Calculated properties

Task: estimate the r²SCAN+U, scaled to measurement result for NaCa5TaO8 (Immm).
Answer: Mn⁴⁺ ²E emission energy (r2SCAN+U) 1.88 eV